With SevenNet-0 (machine-learned potential), we obtain for CrSi2-type WAl2 [P6222] a cell volume V (9 atoms) of 139.3 Å³.

With rev-vdW-DF2, we obtain for SnBiSe$_{3}$ [#148] a cell volume V (hexagonal axes, 30 atoms) of 881.0 Å³ and a volume per atom of 29.37 Å³.

Calculations on Ag$_{2}$S [#224] with GGA-PBEsol yield a cell volume V (6 atoms) of 151.2 Å³.

With GGA-PBEsol, we obtain for Zr2IrCo3 [R-3m] a cell volume V (hexagonal axes, Z = 3) of 252.3 Å³.

Calculations on Sc3AlN4 [R-3m] with GGA-PBE yield a cell volume V (hexagonal axes, 24 atoms) of 258.4 Å³ and a volume per atom of 10.77 Å³.

With DFT-LDA, we obtain for B82 Ni$_{2}$In a cell volume V of 78.51 Å³ and a number of formula units Z of 2.

With GGA-PBEsol, we obtain for Ti2SnSi3C6 [P1] a cell volume V (12 atoms) of 145.2 Å³ and a volume per atom of 12.10 Å³.

With MACE-MPA-0 (machine-learned potential), we obtain for Ca$_{4}$SeO$_{3}$ [#221] a cell volume V (Z = 1) of 143.3 Å³.